Computed values

At the r2SCAN+rVV10 level, Rb2MgPa2Te6 (space group C2/m) shows an average volume per atom of 39.7 Å³/atom.